Simulation summary

formula, space group, functional, remark, result
HfFe, Pm-3m, r2SCAN, -, magnetic moment 0.00 μB/formula unit
Rb2KBF6, Fm-3m, r2SCAN, -, magnetic moment 0.00 μB/formula unit
Li9Sr2Cu19, P-3m1, r²SCAN+rVV10, -, magnetic moment per formula unit 0.00 μB
Mn6CoZnC2, Fm-3m, r2SCAN, -, total spin moment 21.13 μB/formula unit
LiZnPO4, Pna21, r2SCAN, -, net magnetic moment 0.00 μB per formula unit
Na2PdP2, Cmcm, r²SCAN+rVV10, -, total spin moment per formula unit 0.00 μB
CdMnP, P4/nmm, r²SCAN+rVV10, another spin order may be lower, total spin moment 3.83 μB/formula unit
ilmenite-type NaMnCl3, -, HSE12s, other calculations of this phase find no net moment, magnetic moment 5.0 μB/formula unit